{"compound": "zinc-blende AlP", "space_group": "F-43m", "system": "-1.5% biaxial strain in the (001) plane", "method": "HSE06@PBE", "theoretical electronic band gap [eV]": 2.2, "measured": "unstrained AlP (F-43m): band gap = 2.45 eV (300 K)"}
{"compound": "Mn3Co6Sn2As", "space_group": "Cmcm", "method": "r²SCAN", "calculated density [g cm⁻³]": 8.92, "decomposition energy ΔEd (compound minus competing phases) [meV atom⁻¹]": 70, "cohesive energy [eV atom⁻¹]": 4.05, "density of states at the Fermi energy [per eV per atom]": 0.30}
{"compound": "MgMnCl4", "space_group": "R-3m", "method": "r²SCAN+U+rVV10", "V/N [Å3/atom]": 22}
{"compound": "hexagonal graphite (carbon)", "system": "two-dimensional (2D) nanosheet, 3 ML", "method": "LDA", "cleaving energy [J/m2]": 0.1}
{"compound": "SrIrIn4 intermetallic", "space_group": "Pmma", "method": "r²SCAN", "calculated density [g cm⁻³]": 8.44, "decomposition energy ΔEd (compound minus competing phases) [meV atom⁻¹]": -23, "cohesive energy [eV atom⁻¹]": 3.57, "density of states at the Fermi energy [per eV per atom]": 0.23}
{"compound": "Y2HTe2", "space_group": "P-6m2", "method": "r²SCAN+rVV10", "calculated density [g cm⁻³]": 6.18, "decomposition energy ΔEd (compound minus competing phases) [meV atom⁻¹]": 3, "cohesive energy [eV atom⁻¹]": 4.66}
{"compound": "iron platinum carbide Fe3PtC", "space_group": "Pm-3m", "method": "r²SCAN", "calculated density [g cm⁻³]": 10.78, "decomposition energy ΔEd (compound minus competing phases) [meV atom⁻¹]": 189, "cohesive energy [eV atom⁻¹]": 5.44, "density of states at the Fermi energy [per eV per atom]": 0.63}
{"compound": "Mo2N3", "space_group": "C2/m", "system": "(001) surface", "method": "r²SCAN", "WF [eV]": 7.2}
{"compound": "MgCu2ZnO4", "space_group": "Pm", "method": "vdW-DF", "magnetic moment per atom [μB/atom]": 0.0}
{"compound": "rubidium zinc scandium sulfide RbZn3ScS5", "space_group": "R3m", "method": "HSEsol", "V/N [Å3/atom]": 21}
{"compound": "zinc hexathiohypodiphosphate (Zn2P2S6)", "space_group": "R-3", "method": "r²SCAN", "calculated density [g cm⁻³]": 3.08, "decomposition energy ΔEd (compound minus competing phases) [meV atom⁻¹]": 12, "cohesive energy [eV atom⁻¹]": 3.27, "measured": "Zn2P2S6 (monoclinic, C2/m): density = 3.24 g/cm³ (calculated from lattice parameters, X-ray)"}
{"compound": "SnSi2", "space_group": "Imma", "system": "(100) surface, 6.1 Å film, hydrogen-capped", "method": "r²SCAN", "VBM depth below vacuum [eV]": 4.7}
{"compound": "TaSiC2", "space_group": "P3m1", "method": "WC", "theoretical electronic band gap [eV]": 0.0}
{"compound": "VO2F", "space_group": "Cc", "method": "r²SCAN+U+rVV10", "magnetic moment per atom [μB/atom]": 0.0}
{"compound": "zinc tungsten nitride ZnWN2", "space_group": "P63/mmc", "method": "r²SCAN+rVV10", "calculated density [g cm⁻³]": 11.79, "cohesive energy [eV atom⁻¹]": 5.40}
{"compound": "magnesium scandium ruthenium oxide Mg2ScRuO6", "space_group": "P1", "method": "r²SCAN", "calculated density [g cm⁻³]": 4.50, "decomposition energy ΔEd (compound minus competing phases) [meV atom⁻¹]": 21, "cohesive energy [eV atom⁻¹]": 5.60}